Simulation summary

At the r2SCAN level, Rb2ZnF5 in P4/mmm shows a bulk over shear modulus of 1.77, a longitudinal sound speed of 3.47 km/s, a transverse sound speed of 1.97 km/s, a mean sound speed of 2.19 km/s, a Debye temperature of 247 K and a minimum lattice thermal conductivity of 0.59 W/(m K). According to r2SCAN, IrSiTe in P21/c has a bulk over shear modulus of 1.53, a longitudinal sound speed of 5.21 km/s, a transverse sound speed of 3.08 km/s, a mean sound speed of 3.41 km/s, a Debye temperature of 378 K and a minimum lattice thermal conductivity of 0.88 W/(m K). According to r2SCAN+rVV10, Ga(NO2)(NO3)4 in C2 has a bulk over shear modulus of 2.32, a longitudinal sound speed of 3.57 km/s, a transverse sound speed of 1.87 km/s, a mean sound speed of 2.09 km/s, a Debye temperature of 271 K and a minimum lattice thermal conductivity of 0.77 W/(m K). At the r2SCAN level, HfPtAl5 in P4/mmm (remark: metallic, and in good metals electrons carry most of the heat) shows a bulk over shear modulus of 1.92, a longitudinal sound speed of 5.46 km/s, a transverse sound speed of 3.02 km/s, a mean sound speed of 3.37 km/s, a Debye temperature of 390 K and a minimum lattice thermal conductivity of 0.97 W/(m K). According to r2SCAN, Sc4PtC2 in Cmcm (remark: metallic, and in good metals electrons carry most of the heat) has a bulk over shear modulus of 2.28, a longitudinal sound speed of 5.84 km/s, a transverse sound speed of 3.07 km/s, a mean sound speed of 3.44 km/s, a Debye temperature of 405 K and a minimum lattice thermal conductivity of 1.0 W/(m K). According to r2SCAN+rVV10, C8H10BaN2O7 in C2/c has a bulk over shear modulus of 2.54, a longitudinal sound speed of 4.56 km/s, a transverse sound speed of 2.32 km/s, a mean sound speed of 2.60 km/s, a Debye temperature of 365 K and a minimum lattice thermal conductivity of 1.1 W/(m K). At the r2SCAN level, CaPdSn2 in Cmcm (remark: metallic, and in good metals electrons carry most of the heat) shows a bulk over shear modulus of 2.43, a longitudinal sound speed of 3.83 km/s, a transverse sound speed of 1.97 km/s, a mean sound speed of 2.21 km/s, a Debye temperature of 230 K and a minimum lattice thermal conductivity of 0.53 W/(m K). At the r2SCAN level, Cu3NbSeS3 in R3m shows a bulk over shear modulus of 1.56, a longitudinal sound speed of 4.17 km/s, a transverse sound speed of 2.45 km/s, a mean sound speed of 2.72 km/s, a Debye temperature of 293 K and a minimum lattice thermal conductivity of 0.66 W/(m K). According to r2SCAN, Ca2IrP2 in C2/m (remark: metallic, and in good metals electrons carry most of the heat) has a bulk over shear modulus of 1.93, a longitudinal sound speed of 5.03 km/s, a transverse sound speed of 2.79 km/s, a mean sound speed of 3.11 km/s, a Debye temperature of 336 K and a minimum lattice thermal conductivity of 0.78 W/(m K). At the r2SCAN level, Sc10Ge4N3 in I4/mmm (remark: metallic, and in good metals electrons carry most of the heat) shows a bulk over shear modulus of 1.52, a longitudinal sound speed of 6.91 km/s, a transverse sound speed of 4.09 km/s, a mean sound speed of 4.53 km/s, a Debye temperature of 522 K and a minimum lattice thermal conductivity of 1.3 W/(m K). According to r2SCAN, La4CoAg3 in P4/mmm (remark: metallic, and in good metals electrons carry most of the heat) has a bulk over shear modulus of 2.83, a longitudinal sound speed of 3.28 km/s, a transverse sound speed of 1.61 km/s, a mean sound speed of 1.81 km/s, a Debye temperature of 180 K and a minimum lattice thermal conductivity of 0.41 W/(m K). According to r2SCAN, Pb2(SeO4)F2 in C2/c has a bulk over shear modulus of 3.66, a longitudinal sound speed of 3.48 km/s, a transverse sound speed of 1.56 km/s, a mean sound speed of 1.76 km/s, a Debye temperature of 212 K and a minimum lattice thermal conductivity of 0.60 W/(m K).